crystal & symmetry & method & average hole effective mass [m_0] \\
\hline
Ag2ZnSiO4 & Pc & r2SCAN, averaged at 300 K, over all directions & 4.82 \\
Ag2HgGeSeS3 & Cm & r2SCAN, without spin-orbit coupling, averaged at 300 K, over all directions & 0.97 \\